Na2RbPS4 (I-42m)
functional: SG4
conventional cell volume (16 atoms): 409.6 Å³

InAl3BP5 (R3m)
functional: LDA
conventional cell volume (hexagonal axes): 575.7 Å³
number of atoms in the cell: 30

Hf2Pd intermetallic (I4/mmm)
functional: RPBE
unit cell volume: 120.3 Å³
number of formula units Z: 2

Sc3Pd2Ni intermetallic (P4/mmm)
functional: MACE-MPA-0 (machine-learned potential)
volume of the unit cell (6 atoms): 104.4 Å³
volume per atom: 17.41 Å³

L12 trinickel aluminide
functional: PBEsol
unit cell volume: 43.57 Å³
number of atoms in the cell: 4

α-NaVO3 (C2/c)
functional: r2SCAN
unit-cell volume: 550.4 Å³
number of formula units Z: 8

CoAu2Cu3Sn6 intermetallic (P3m1)
functional: MACE-MPA-0 (machine-learned potential)
unit cell volume (12 atoms): 243.4 Å³

ScZn4 intermetallic (I4/mmm)
functional: PET-MAD-S 1.6 (machine-learned potential)
unit-cell volume (10 atoms): 158.8 Å³

Sc2CuGa intermetallic (P4/mmm)
functional: PBEsol
unit cell volume (Z = 1): 69.80 Å³

Nb2Pd3Pt3 intermetallic (C222)
functional: PBEsol
unit cell volume (Z = 2): 242.9 Å³

CsAsSTe (R3m)
functional: HSE06
cell volume V (hexagonal axes): 364.1 Å³
number of atoms in the cell: 12

TiV3O8 (Cm)
functional: r2SCAN
unit cell volume: 274.7 Å³
number of formula units Z: 2
volume per atom: 11.45 Å³